Simulation summary

formula	space group	method	remark	result
CdAlSbSe	R3m	r2SCAN+rVV10	-	net magnetic moment per f.u. 0.00 Bohr magnetons
Fe2NiC	Cc, No. 9	GGA-PBE	another spin order may be lower	net magnetic moment 3.51 μB per formula unit
(PF3)(P2O2F4)	P1, No. 1	r2SCAN+D4	-	magnetic moment 0.00 μB per formula unit
La4InTe3	Pm-3m, No. 221	r2SCAN+rVV10	-	total magnetic moment 0.00 μB/formula unit
Nb2VO3	P4/mmm, No. 123	r2SCAN+rVV10	the magnetic order is undecided	total magnetic moment 0.00 μB/formula unit
ZrCl	R-3m	r2SCAN+D4	-	net moment 0.00 μB/formula unit
La4C3	I-43d, No. 220	r2SCAN meta-GGA	-	magnetic moment per formula unit 0.00 μB
Zr2TiCu2In3	Amm2, No. 38	HSE06 hybrid DFT	another spin order may be lower	magnetic moment 0.69 μB/formula unit
Sc4B3Bi	Cm, No. 8	r2SCAN meta-GGA	the magnetic order is undecided	magnetic moment per formula unit 0.07 μB
Pb3O2(CO3)	Pna2_1, No. 33	r2SCAN+rVV10	-	net moment 0.00 μB/formula unit
NaCaBN2	Cmcm, No. 63	r2SCAN meta-GGA	-	magnetic moment 0.00 μB/formula unit
scandium monotelluride	Fm-3m, No. 225	r2SCAN meta-GGA	-	net magnetic moment 0.00 μB per formula unit
SnV2Br6	P312	r2SCAN+rVV10	-	total magnetic moment 0.00 μB per formula unit
MoCrB2	I41md	r2SCAN meta-GGA	-	net magnetic moment 0.00 μB per formula unit
Rh2NiAl	Fm-3m, No. 225	HISS	-	magnetic moment 2.45 μB/formula unit
Pt2CoNi3Cu6	Cm, No. 8	GGA-PBEsol	another spin order may be lower	magnetic moment per formula unit 2.42 μB